Computed values

KNaNpO₃ (space group P2₁/m) by DFT-r2SCAN => cell volume per atom 16.5 A^3/atom